Simulation summary

r2SCAN gives Bi2 Hf6 V1 in P-62m a mean Bader charge on hafnium atoms of 0.78 e, a mean Bader charge on vanadium atoms of -1.40 e and a mean Bader charge on bismuth atoms of -1.65 e.
r2SCAN predicts that Cu1 Rh1 Sr1 in C2/m has a mean Bader charge on strontium atoms of 1.32 e, a mean Bader charge on rhodium atoms of -1.01 e and a mean Bader charge on copper atoms of -0.31 e.
r2SCAN predicts that Ba2 Ga5 Zn3 in P-4m2 has a mean Bader charge on barium atoms of 1.20 e, a mean Bader charge on zinc atoms of -0.27 e and a mean Bader charge on gallium atoms of -0.32 e.
r2SCAN gives Cr1 Ir1 Rh1 in I4mm a mean Bader charge on chromium atoms of 0.92 e, a mean Bader charge on rhodium atoms of -0.38 e and a mean Bader charge on iridium atoms of -0.54 e.
r2SCAN gives SrPd2In2 in Pnma a mean Bader charge on strontium atoms of 1.42 e, a mean Bader charge on palladium atoms of -0.95 e and a mean Bader charge on indium atoms of 0.23 e.
r2SCAN+U predicts that NiInGaF6 in P312 has a mean Bader charge on nickel atoms of 1.49 e, a mean Bader charge on indium atoms of 0.99 e, a mean Bader charge on gallium atoms of 2.18 e and a mean Bader charge on fluorine atoms of -0.78 e.
r2SCAN+rVV10 predicts that C2H10Ce2F10N2 in C2/c has a mean Bader charge on nitrogen atoms of -1.16 e, a mean Bader charge on hydrogen atoms of 0.35 e, a mean Bader charge on cerium atoms of 2.69 e, a mean Bader charge on carbon atoms of 0.30 e and a mean Bader charge on fluorine atoms of -0.71 e.
r2SCAN gives Ca2 Pt2 Sb1 in C2/c a mean Bader charge on calcium atoms of 1.40 e, a mean Bader charge on platinum atoms of -1.25 e and a mean Bader charge on antimony atoms of -0.30 e.
r2SCAN gives Ir1 Ti1 Zn1 in Cmcm a mean Bader charge on titanium atoms of 1.54 e, a mean Bader charge on iridium atoms of -1.72 e and a mean Bader charge on zinc atoms of 0.18 e.
r2SCAN predicts that Nb1 Pt2 Ru1 in P4/mmm has a mean Bader charge on niobium atoms of 1.59 e, a mean Bader charge on ruthenium atoms of -0.14 e and a mean Bader charge on platinum atoms of -0.73 e.
r2SCAN predicts that In1 Zr4 in Imma has a mean Bader charge on zirconium atoms of 0.31 e and a mean Bader charge on indium atoms of -1.22 e.
r2SCAN gives inverse spinel magnesium gallate in P4122 a mean Bader charge on magnesium atoms of 1.75 e, a mean Bader charge on gallium atoms of 1.97 e and a mean Bader charge on oxygen atoms of -1.42 e.
r2SCAN+rVV10 predicts that Ca2 S4 Sn1 in Cmmm has a mean Bader charge on calcium atoms of 1.53 e, a mean Bader charge on tin atoms of 1.68 e and a mean Bader charge on sulfur atoms of -1.18 e.
r2SCAN gives LaNi5As2 in Immm a mean Bader charge on lanthanum atoms of 1.53 e, a mean Bader charge on nickel atoms of -0.08 e and a mean Bader charge on arsenic atoms of -0.56 e.
r2SCAN predicts that Mn9 Si2 Y1 in I41/amd has a mean Bader charge on yttrium atoms of 1.69 e, a mean Bader charge on manganese atoms of 0.03 e and a mean Bader charge on silicon atoms of -1.00 e.
r2SCAN predicts that Hf1 Ru3 Sc2 in P4/mmm has a mean Bader charge on scandium atoms of 1.49 e, a mean Bader charge on hafnium atoms of 1.53 e and a mean Bader charge on ruthenium atoms of -1.51 e.
r2SCAN predicts that gamma′-WCo3 has a mean Bader charge on tungsten atoms of 0.76 e and a mean Bader charge on cobalt atoms of -0.25 e.
r2SCAN gives Ca1 Mo1 N3 in C2/m a mean Bader charge on calcium atoms of 1.55 e, a mean Bader charge on molybdenum atoms of 2.22 e and a mean Bader charge on nitrogen atoms of -1.26 e.
r2SCAN predicts that Fe2SbTe3 in Pm has a mean Bader charge on iron atoms of 0.23 e, a mean Bader charge on antimony atoms of 0.12 e and a mean Bader charge on tellurium atoms of -0.19 e.
r2SCAN predicts that Mg1 Y8 in Fmmm has a mean Bader charge on yttrium atoms of 0.19 e and a mean Bader charge on magnesium atoms of -0.85 e.
r2SCAN gives Al1 Ca1 in Cmcm a mean Bader charge on calcium atoms of 1.31 e and a mean Bader charge on aluminum atoms of -1.31 e.
r2SCAN predicts that Au2 Bi1 Zn1 in P21/m has a mean Bader charge on gold atoms of -0.58 e, a mean Bader charge on zinc atoms of 0.59 e and a mean Bader charge on bismuth atoms of 0.57 e.
r2SCAN gives TiPdPt in Pnma a mean Bader charge on titanium atoms of 1.59 e, a mean Bader charge on palladium atoms of -0.54 e and a mean Bader charge on platinum atoms of -1.05 e.
r2SCAN+rVV10 gives Br4 Cs2 F2 Th1 in C2/m a mean Bader charge on cesium atoms of 0.87 e, a mean Bader charge on thorium atoms of 2.67 e, a mean Bader charge on bromine atoms of -0.72 e and a mean Bader charge on fluorine atoms of -0.76 e.
r2SCAN predicts that Sr3 Zn2 in P4/mbm has a mean Bader charge on strontium atoms of 0.99 e and a mean Bader charge on zinc atoms of -1.49 e.
r2SCAN gives ZrAs2O7 (zirconium pyroarsenate) in Pnnm a mean Bader charge on zirconium atoms of 2.83 e, a mean Bader charge on arsenic atoms of 2.99 e and a mean Bader charge on oxygen atoms of -1.26 e.
r2SCAN gives Ti3Fe8Ge in R3m a mean Bader charge on titanium atoms of 1.30 e, a mean Bader charge on iron atoms of -0.43 e and a mean Bader charge on germanium atoms of -0.50 e.
r2SCAN predicts that Pd2Au5Ga in Pbam has a mean Bader charge on palladium atoms of -0.06 e, a mean Bader charge on gold atoms of -0.13 e and a mean Bader charge on gallium atoms of 0.76 e.
r2SCAN predicts that La2In3 in P4/mbm has a mean Bader charge on lanthanum atoms of 1.31 e and a mean Bader charge on indium atoms of -0.87 e.
r2SCAN+rVV10 gives C16H12N2S2 in P21/m a mean Bader charge on carbon atoms of 0.02 e, a mean Bader charge on hydrogen atoms of 0.07 e, a mean Bader charge on nitrogen atoms of -0.67 e and a mean Bader charge on sulfur atoms of 0.10 e.
r2SCAN predicts that MnCoP2 in P21/m has a mean Bader charge on manganese atoms of 0.67 e, a mean Bader charge on cobalt atoms of 0.23 e and a mean Bader charge on phosphorus atoms of -0.45 e.
r2SCAN gives Al2 Au4 Ca1 Zn1 in R-3m a mean Bader charge on calcium atoms of 1.46 e, a mean Bader charge on gold atoms of -1.36 e, a mean Bader charge on zinc atoms of 0.63 e and a mean Bader charge on aluminum atoms of 1.68 e.